rock salt VN (Fm-3m, No. 225)
functional: LDA
unit cell volume: 66.16 Å³
number of formula units Z: 4

AgAuPdSn (F-43m, No. 216)
functional: PET-OMat-S (machine-learned potential)
unit cell volume (16 atoms): 294.1 Å³
volume per atom: 18.38 Å³

SrRh4Sb2 (P42/mnm, No. 136)
functional: r2SCAN
unit cell volume (Z = 2): 265.6 Å³

FeGa2Al (Pmn21, No. 31)
functional: r2SCAN
unit cell volume (Z = 4): 246.7 Å³

Rb4Ac3InO8 (R-3m, No. 166)
functional: r2SCAN
unit cell volume (hexagonal axes): 956.2 Å³
number of atoms in the cell: 48

La2PdCuO6 (R-3, No. 148)
functional: mBEEF
unit cell volume (hexagonal axes, Z = 3): 367.6 Å³
volume per atom: 12.25 Å³

Ti3PdO (I4/mcm)
functional: r2SCAN
unit cell volume (Z = 4): 273.4 Å³

Cs2PdPt2O4 (C2/m)
functional: r2SCAN+rVV10
unit cell volume (18 atoms): 363.6 Å³
volume per atom: 20.20 Å³

Mn10Si9BN20 (I-4, No. 82)
functional: r2SCAN
unit cell volume: 823.2 Å³
number of formula units Z: 2
volume per atom: 10.29 Å³

AgLiS (Cmcm)
functional: PET-OMat-S (machine-learned potential)
remark: doubtful: it relaxed to a cell whose proportions differ from the given one's by over 8%
unit cell volume: 242.3 Å³
number of atoms in the cell: 12

IrGe2 (Pnnm, No. 58)
functional: HSE12s
unit cell volume: 101.2 Å³
number of atoms in the cell: 6

Ni2Pd4CuAg (P4/mmm, No. 123)
functional: r2SCAN
unit cell volume: 110.9 Å³
number of formula units Z: 1